crystal & theory & remark & electronic contribution to the film's out-of-plane dielectric constant \\
\hline
Fm-3m MgO(100) on P63/mmc Ru(10-10) & r2SCAN+rVV10 & this method missed its lab check & 3.02 \\
Mg(OH)$_{2}$ (0001) on TiN (100) & r2SCAN+rVV10 & this method missed its lab check & 2.55 \\
LaOCl (001) on Au (100) & r2SCAN+rVV10 & this method missed its lab check & 3.95 \\